Computed values

Pd2PtGe3 (space group Pnma)
functional: DFT (r2SCAN)
total magnetic moment: 0.00 μB per formula unit

orthorhombic ZnAu3 (space group Imma, No. 74)
functional: DFT (r2SCAN)
total magnetic moment: 0.00 μB per formula unit

tetragonal Mg4KAs3 (space group P4/mmm, No. 123)
functional: DFT (r2SCAN)
total magnetic moment: 0.00 μB/formula unit

monoclinic Am2KF8 (space group C2/m, No. 12)
functional: DFT (r2SCAN)
magnetic moment: 11.0 μB/formula unit

trigonal KCa3C2O6F3 (space group P321, No. 150)
functional: DFT (r2SCAN)
net moment: 0.00 μB/formula unit

CoNi2Zn (space group P4/mmm)
functional: PBEsol+SOC
remark: other calculations of this phase find no net moment
total spin moment: 2.40 μB per formula unit

orthorhombic thallium calcium chloride (space group Pnma, No. 62)
functional: r2SCAN+rVV10
net magnetic moment: 0.00 μB/formula unit

monoclinic vanadium dioxide fluoride (space group Pm, No. 6)
functional: r2SCAN+U+rVV10
total magnetic moment: 0.00 μB/formula unit

Hf4CuAu3 (space group Pmm2)
functional: DFT-PBEsol
total magnetic moment per formula unit: 0.00 μB

trigonal Cu3MgO6H6Cl2 (space group P-3m1, No. 164)
functional: BLYP
remark: in its own antiferromagnetic order
magnetic moment: 0.00 μB per formula unit

orthorhombic PuBrF2 (space group Cmcm, No. 63)
functional: r2SCAN+U
total spin moment: 5.0 μB per formula unit

trigonal rubidium hexafluorohafnate(IV) (space group P-3m1, No. 164)
functional: DFT (r2SCAN)
magnetic moment: 0.00 μB/formula unit

α-molybdenum(III) chloride
functional: r2SCAN+U+rVV10
net magnetic moment per formula unit: 0.00 μB

cubic Mn7PoO12 (space group Im-3, No. 204)
functional: DFT (r2SCAN)
remark: the magnetic order is undecided
magnetic moment: 21.0 μB/formula unit

L10 MnGa (space group P4/mmm)
functional: optB88-vdW
remark: other calculations of this phase find no net moment
total magnetic moment: 2.50 μB per formula unit

tetragonal MoMnCa2O6 (space group I4/m, No. 87)
functional: AM05+SOC
remark: doubtful; another spin order may be lower
net moment per formula unit: 1.90 μB